| formula | space group | case | theory | remark | result |
|---|---|---|---|---|---|
| tetragonal Sr2RhCu3Sn4 | P-4m2, #115 | - | DFT-r2SCAN | - | spectral extent of optical hyperbolicity 0.00 eV; average interband ε₂ between 800 and 2500 nm 36 |
| Ni3Os/ZrO2 | - | - | r2SCAN with HSE06 band edges | a learned potential made the glass; doubtful | p-type SBH 3.515 eV |
| rhombohedral Sr2Rh2Zn15 | R-3m, #166 | - | DFT-r2SCAN | - | average Bader charge of Sr 1.33 e; average Bader charge of Rh -0.66 e; average Bader charge of Zn -0.09 e |
| RbK2Tl2In2I7 | R-3m | interstitial H | r2SCAN, against HSE06's band edges | - | donor depth below Ec 1.45 eV; trap depth of the deepest defect level, relative to the nearest band edge 1.45 eV; acceptor ionization energy 1.46 eV |
| monoclinic ScAuZn11 | C2/m, #12 | - | DFT-r2SCAN | - | reflectivity (450 nm) 64 %; reflectivity (550 nm) 58 %; reflectivity (633 nm) 62 %; reflectivity (650 nm) 63 % |
| TaFeGa5 | P4/mmm | - | PET-OMat-S (machine-learned potential) | - | volume per atom 16 Å^3/atom |
| tetragonal ScFe2B2C | I4/mmm, #139 | - | DFT-r2SCAN | - | C11 249 GPa; C12 188 GPa; C13 80.6 GPa; C33 412 GPa; C44 69.3 GPa; C66 176 GPa |
| monoclinic Sn3Si2CGe4 | C2, #5 | - | DFT-PBEsol | - | formation energy 0.2 eV per atom |
| tetragonal Zr5Fe4Co | P4/mmm, #123 | - | DFT-r2SCAN | - | nearest-neighbour bond length d(Zr–Fe) 2.74 Å; nearest-neighbour bond length d(Zr–Co) 2.78 Å |
| cubic Ca2CoPO6 | Fm-3m, #225 | - | DFT-PBEsol | - | density of states within about 0.2 eV of the Fermi energy 0.358 states/eV per atom; electron spin polarization in an energy window around EF -98.39 %; Voigt–Reuss–Hill shear modulus 99.36 GPa; Young's modulus E in the Hill approximation 253.7 GPa; single-crystal elastic constant C11 297.3 GPa; single-crystal elastic constant C12 135.7 GPa |
| SrMnNpO5 | P-1 | - | r2SCAN+U shifted to the HSE06 gap | - | refractive index in the long-wavelength limit 2.16; high-frequency dielectric constant 4.65; optical constant n at 589 nm 2.33; Δn(λ → ∞) 0.179; optical birefringence at 589 nm 0.247; photon energy at which the direct absorption coefficient reaches 1 μm⁻¹ 2.42 eV |
| monoclinic RbGaTe2 | C2/c, #15 | - | r2SCAN+rVV10 | - | D_calc 4.55 g/cm³; formation energy ΔEcp relative to the most competing phases 38 meV per atom; energy of cohesion 3.03 eV per atom |